Simulation summary

## PbMgS2 (space group Pmmn)
r²SCAN results
computed band gap: 1.6 eV

## Ga1 Mg1 (space group No. 12), +1.6% uniaxial strain along [001], other dimensions held
PBEsol results
computed band gap: 0.0 eV

## ordered Sn<sub>0.8</sub>Ge<sub>0.2</sub>Te (space group No. 79)
HSE06 results
computed band gap: 0.6 eV

## Sc6ZrIn (space group P4/mmm)
r²SCAN results
computed band gap: 0.0 eV

## Fe(CF<sub>3</sub>SO<sub>3</sub>)<sub>2</sub>·6H<sub>2</sub>O (space group No. 2)
r2SCAN+U+rVV10 results
computed band gap: 3.8 eV

## Ba4 Co1 O12 Re2 (space group No. 166)
r2SCAN+U results
computed band gap: 1.8 eV

## Br6 Ca1 Mn1 Na2 (space group No. 146)
HSE06 results
computed band gap: 5.2 eV

## Hg1 S3 Te2 Zn4(010) surface (space group No. 8), 8.1 Å film
HISS results
computed band gap: 3.0 eV